Calculated properties

DFT-LDA gives In2O (#224) a cell volume V of 123.0 Å³ and a number of atoms in the cell of 6.
MACE-MPA-0 (machine-learned potential) predicts that HIrSSe (#160) has a cell volume V (hexagonal axes, 12 atoms) of 230.6 Å³.
r2SCAN+rVV10 gives Cr2Se2ClI (#25) a cell volume V of 146.0 Å³ and a number of formula units Z of 1.
DFT (PBE) predicts that ScBiO3 (P63/mmc) has a cell volume V (10 atoms) of 156.0 Å³ and a volume per atom of 15.60 Å³.
DFT (PBE) predicts that BeTa2B (#38) has a cell volume V (8 atoms) of 96.96 Å³.
HSE06+D3 gives InSeBr (P63mc) a cell volume V of 173.7 Å³ and a number of formula units Z of 2.
r2SCAN meta-GGA gives MoGa2B (P2/c) a cell volume V (Z = 8) of 466.9 Å³.
r2SCAN meta-GGA gives CdN4H8Cl2 (#12) a cell volume V of 308.9 Å³ and a number of atoms in the cell of 30.
DFT (PBEsol) predicts that Al2Ga3InSb6 (#156) has a cell volume V (Z = 1) of 356.2 Å³.
r2SCAN meta-GGA gives SrHf2Pd2 (I4/mmm) a cell volume V (Z = 2) of 216.7 Å³.
r2SCAN meta-GGA gives Cu2Nb (#71) a cell volume V of 82.18 Å³, a number of atoms in the cell of 6 and a volume per atom of 13.70 Å³.
HSE06 hybrid DFT gives Cr2TiSiC4 (#156) a cell volume V of 85.51 Å³ and a number of formula units Z of 1.
r2SCAN+D3(BJ) gives Sn2TiSe6 (#148) a cell volume V (hexagonal axes, 27 atoms) of 677.5 Å³.
DFT (PBEsol) predicts that AlRe3ZrSc (#186) has a cell volume V (12 atoms) of 201.2 Å³ and a volume per atom of 16.77 Å³.
r2SCAN meta-GGA predicts that YLaS (#129) has a cell volume V of 168.7 Å³ and a number of atoms in the cell of 6.
MACE-MPA-0 (machine-learned potential) gives InSc3O6 (Cm) a cell volume V of 253.8 Å³ and a number of atoms in the cell of 20.